Calculated properties

## Pt2Te3(0001) deposited on GeS(001)
r2SCAN+rVV10 with HSE06 band edges results
remark: this method failed a lab check: a barrier's change between two metals on one substrate
Schottky barrier to the conduction band: 1.21 eV
Schottky barrier to the valence band: 0.48 eV

## Ba3Bi2TeO9 (P-3c1)
DFT (r2SCAN) results
E_f: -2.10 eV per atom

## Li4NbO4 (I4/m, tetragonal)
DFT (r2SCAN) results
hyperbolic bandwidth: 3.04 eV
mean imaginary part of the interband dielectric function from 800 to 2500 nm: 0.00

## Ca2GaGe4Zn3 (P-4m2, tetragonal), neutral C interstitial (C_i), 30-atom host supercell
AM05 results
average DOS within approximately ±0.4 eV of the Fermi level: 0.249 states/eV per atom

## InSr (Cmcm, orthorhombic)
DFT (r2SCAN) results
spectral reflectance R(λ) at 450 nm: 55 %
spectral reflectance R(λ) at 550 nm: 55 %
spectral reflectance R(λ) at 633 nm: 58 %
spectral reflectance R(λ) at 650 nm: 58 %

## Tl3BSe3 (P21/m), Se on B's site
r2SCAN+rVV10 with HSE06 band edges results
transition level ε(+/-) measured from the VBM: 0.42 eV
transition level ε(+/-) measured down from the CBM: 0.81 eV

## F6GaV (R-3, rhombohedral), +0.75% (0001) biaxial strain
DFT (LDA) results
remark: doubtful: it relaxed to a cell whose proportions differ from the given one's by over 8%
largest local magnetic moment (spin contribution): 1.799 μB
strain-induced change in total energy: 0.342 meV atom⁻¹
direction-averaged in-plane stress σip (positive for tension): 0.679 GPa

## B2CaLi4O6 (Pnnm, orthorhombic)
DFT (r2SCAN) results
maximum polar LO phonon wavenumber: 1394 cm-1

## gamma-BeLi2O4Si
DFT (r2SCAN) results
highest linear electro-optical (Pockels) coefficient: 0.14 pm/V
maximum electro-optic figure of merit n³r: 0.59 pm/V
maximum electro-optic figure of merit n³r/ε (ε along the field): 0.11 pm/V

## BeHg2Te3 (Cmc2_1, orthorhombic), Te on the Hg site (Te_Hg)
hybrid DFT (HSE06) results
transition level ε(2+/+) measured from the VBM: 0.08 eV
transition level ε(2+/+) measured down from the CBM: 1.14 eV
transition level ε(+/0) measured from the VBM: 0.15 eV
transition level ε(+/0) measured down from the CBM: 1.07 eV
transition level ε(0/2-) measured from the VBM: 1.02 eV
transition level ε(0/2-) measured down from the CBM: 0.20 eV

## NdTe2Tl (R-3m, rhombohedral)
r2SCAN+rVV10 results
√⟨u²⟩ per Cartesian component for Tl at 298 K: 0.150 Å
√⟨u²⟩ per Cartesian component for Nd at 298 K: 0.101 Å
√⟨u²⟩ per Cartesian component for Te at 298 K: 0.104 Å

## AlO6SbV (P4_2nm, tetragonal), 600 K
r2SCAN+U results
phonon frequency below which 50% of the heat is carried: 94 cm-1
phonon frequency below which 90% of the heat is carried: 320 cm-1